{"compound": "ordered Hf0.25Zr0.75O2", "space_group": "Pmm2", "method": "CHGNet 0.3.0 (machine-learned potential)", "unit cell volume [Å³]": 139.4, "number of atoms in the cell": 12, "volume per atom [Å³]": 11.61}